compound; space group; method; remark; total magnetic moment per formula unit [μB]
Be3ZnCd4S8; Pc, monoclinic; r²SCAN+rVV10; -; 0.00
Na2CrAs; Cmcm; r²SCAN+rVV10; -; 0.00
LaBiO2; Cccm; r²SCAN+rVV10; -; 0.00
MnTl2TeO6; P-31c, trigonal; r²SCAN+U+rVV10; -; 0.00
Au2PdCa; P4/mmm, tetragonal; DFT-r2SCAN; -; 0.00
MoCeLi2F8; P-1, triclinic; r²SCAN+U; -; 0.00
AlCoMn2; F-43m, cubic; DFT-r2SCAN; -; 1.98
pyrite-type MgF2; -; DFT-r2SCAN; -; 0.00
Ba2NpS6; P42/nmc; r²SCAN+rVV10; -; 3.00
ScLa3Ge2; Immm, orthorhombic; DFT-r2SCAN; -; 2.16
CrZn2S4; Ama2, orthorhombic; BEEF-vdW; another spin order may be lower; 2.00
TiLaO3; P3m1, trigonal; DFT-PBE; another spin order may be lower; 1.0
Co2B; C2/m; r²SCAN+rVV10; another spin order may be lower; 2.54
SrMnO3; R-3c; AM05; not the ground state; 3.0
CrZrTiN3; I4mm, tetragonal; DFT-PBE; another spin order may be lower; 2.26
RePN4; I-4, tetragonal; DFT-r2SCAN; -; 0.00